Crystal & Symmetry & Method & r2SCAN band gap before spin-orbit correction [eV] & observed \\
\hline
triclinic C$_{16}$H$_{16}$N$_{2}$O$_{4}$ & P$\bar{1}$ & r2SCAN & 3.09 & - \\
trigonal CdF$_{6}$MgPb & P$\bar{3}$1c & r2SCAN & 4.65 & - \\
monoclinic INb$_{2}$Te$_{6}$ & P2$_{1}$/c & r2SCAN & 0.67 & - \\
orthorhombic ClInO & Pmmn & r2SCAN & 3.12 & - \\
orthorhombic Br$_{3}$NaSn & Cmc2$_{1}$ & r2SCAN & 2.61 & - \\
cubic F$_{6}$Rb$_{2}$S & Fm$\bar{3}$m & r2SCAN & 4.11 & - \\
ilmenite-type BiNaO$_{3}$ & - & r2SCAN & 1.72 & band gap = 2.62 eV \\
BiCo2GaS6 & P21/m & r2SCAN & 0.49 & - \\
tetragonal Cd$_{3}$HgTe$_{4}$ & I$\bar{4}$2m & r2SCAN & 0.78 & Cd0.75Hg0.25Te (alloy, F-43m): optical gap = 1.15 eV (film, electrodeposited as x = 0.72, annealed at 300 C with Hg loss, optical absorption) \\
tetragonal K$_{2}$LiS$_{4}$Sb & I$\bar{4}$2m & r2SCAN & 2.78 & - \\
monoclinic C12H13CdNO6S2 & P2_1, monoclinic & r2SCAN & 4.08 & - \\
monoclinic AlC$_{4}$LiN$_{8}$Sr$_{2}$ & C2/c & r2SCAN & 4.00 & - \\
rhombohedral Br$_{6}$LiNaSn$_{2}$ & R3 & r2SCAN & 2.96 & - \\
monoclinic CeO$_{6}$PtSr$_{2}$ & P2$_{1}$/c & r2SCAN & 1.65 & - \\
triclinic F$_{5}$H$_{2}$Tl$_{2}$ & P$\bar{1}$ & r2SCAN & 2.85 & - \\
rhombohedral GeSb$_{2}$Se$_{4}$ & R$\bar{3}$m & r2SCAN & 0.29 & - \\